First-principles data

Within r2SCAN, hexagonal LiCeB (lithium cerium boride) (P-62m, #189) is found to have an E_f of 0.08 eV per atom.

Within r2SCAN, tetragonal Fe7CdN2 (iron cadmium nitride) (P4/mmm, #123) is found to have an E_f of -0.01 eV per atom.